DFT results

germanium(II) sulfide (space group No. 11) by r2SCAN+rVV10 -> shear modulus 23.3 GPa, Young's modulus 54.7 GPa, Poisson ratio 0.17, density 4.03 g/cm³, hydrostatic bulk modulus 24.7 GPa, universal anisotropy index 2.3; vs expt.: GeS (alpha-SnS type, Pnma): bulk modulus 40.7 GPa; GeS (amorphous): density 3.31 g/cm³ (freshly precipitated powder)
Ti$_2$V$_2$Zn (space group No. 139) by DFT (r2SCAN) -> interband ε2 (3 eV) 19, interband ε2 (5 eV) 6.3
Rb$_2$YPuO$_6$ (space group No. 225), 600 K by DFT (r2SCAN) -> cubic forces at classical thermal displacements percent of harmonic 21, four phonon percent of heat carrying phonons scattering 17, tunnelling percent of conductivity 10
Sc$_5$GaGe$_2$ (space group No. 140) by DFT (r2SCAN) -> mean Bader basin volume (Sc) 13.6 Å³, mean Bader basin volume (Ga) 36.6 Å³, mean Bader basin volume (Ge) 28.7 Å³
alpha-magnesium silver antimonide by r2SCAN shifted to the HSE06 gap -> refractive index at long wavelengths 4.48, electronic permittivity 20.1, refractive index at 589 nm 4.86, birefringence at long wavelengths 0.010, birefringence at 589 nm 0.203, onset of direct absorption at 1 per μm 0.75 eV
ZrPd$_3$Au$_2$ (space group No. 65) by MACE-MPA-0 (machine-learned potential) -> lowest optical phonon at the zone centre (negative if imaginary) 81.38 cm⁻¹
Co2AlSi, (110) film, about 8 Å thick (on the ordered crystal's own axes), with In for the outermost Al by hybrid DFT (HSE06) (remark: doubtful) -> work function 4.36 eV
La$_6$AsP$_3$S$_2$ (space group No. 12) by r2SCAN+rVV10 -> volume 27.2 Å³ per atom
CuSbSn (space group P4/nmm) by DFT (PBEsol) -> Drude plasma energy (mean over directions) 6.039 eV, Drude plasma energy (in the basal plane) 6.232 eV, Drude plasma energy (along c) 5.635 eV, resistivity times mean free path, ρλ (mean over directions) 13.42 10⁻¹⁶ Ω m², resistivity times mean free path, ρλ (in the basal plane) 12.83 10⁻¹⁶ Ω m², resistivity times mean free path, ρλ (along c) 14.78 10⁻¹⁶ Ω m²
NaCaSiO$_3$(OH) (space group No. 4), mobile holes (h⁺) by HSE06 + spin-orbit coupling (remark: The holes are so heavy that they may hop rather than move in bands, which the calculation assumes) -> Seebeck coefficient at 900 K (doping 1e+18 per cm³) 843 μV/K, Seebeck coefficient at 900 K (doping 1e+19 per cm³) 645 μV/K, Seebeck coefficient at 900 K (doping 1e+20 per cm³) 446 μV/K, Seebeck coefficient at 900 K (doping 1e+21 per cm³) 247 μV/K
Cs$_2$MgCrS$_4$ (space group No. 70) by r2SCAN+rVV10 -> electron effective mass 7.90 electron masses
Cu$_2$Ru$_3$O$_8$ (space group No. 12) by DFT (r2SCAN) -> rms displacement along one axis at 0 K (Cu) 0.041 Å, rms displacement along one axis at 0 K (Ru) 0.031 Å, rms displacement along one axis at 0 K (O) 0.052 Å
Sc$_6$In$_2$ON (space group No. 225) by DFT (r2SCAN) -> permittivity at 633 nm (ε1) 0.96, permittivity at 633 nm (ε2) 16
MgP$_2$ (space group No. 64) by DFT (r2SCAN) -> bulk over shear modulus 1.53, longitudinal sound speed 7.06 km/s, transverse sound speed 4.17 km/s, mean sound speed 4.62 km/s, Debye temperature 518 K, minimum lattice thermal conductivity 1.2 W/(m K)
cristobalite-type germanium oxide (space group No. 92) by DFT (r2SCAN) -> density 3.94 g/cm³, energy above competing phases 72 meV/atom, cohesive energy 4.93 eV/atom; vs expt.: GeO2 (phase not stated): density 4.25 g/cm³; GeO2 (tetragonal, P42/mnm): cohesive energy 4.9919 eV per atom (0 K)
BaCu$_3$Si (space group No. 129) by DFT (PBEsol) -> formation energy -0.14 eV per atom
NpGeBr$_6$ (space group No. 12) by hybrid DFT (HSE06) -> calculated band gap 1.96 eV
La$_2$ScPt$_4$Ga$_3$ (space group No. 115) by DFT (r2SCAN) -> states at the Fermi level per eV per atom of its element (La 5d) 0.79, states at the Fermi level per eV per atom of its element (La 4f) 0.096, states at the Fermi level per eV per atom of its element (Sc 3d) 0.66, states at the Fermi level per eV per atom of its element (Pt 5d) 0.38, states at the Fermi level per eV per atom of its element (Ga 4s) 0.042, states at the Fermi level per eV per atom of its element (Ga 4p) 0.48
SrAu$_5$Ga (space group No. 119), (100) slab, 7.1 Å thick film by DFT (PBEsol) -> surface energy 0.93 J/m²
Cu$_3$ZrO$_5$ (space group No. 194) by DFT (r2SCAN) -> density 5.26 g/cm³, energy above competing phases 331 meV/atom, cohesive energy 4.94 eV/atom, states at Fermi level 0.52 per eV per atom
Cu4SiP8 (space group I41/a) by HSE06 + spin-orbit coupling -> undoped Seebeck coefficient (a, 900 K) -171 μV/K, undoped Seebeck coefficient (c, 900 K) -306 μV/K
MnCoRuSb (space group F-43m) by DFT (r2SCAN) -> interband ε2 (3 eV) 18, interband ε2 (5 eV) 6.9
Ba3P2S8 (space group P-3m1) by DFT (r2SCAN) -> bulk modulus 37 GPa
WSTe (space group No. 8) by hybrid DFT (HSE06) (remark: doubtful: it includes the strain energy of another functional's geometry) -> formation energy -0.45 eV per atom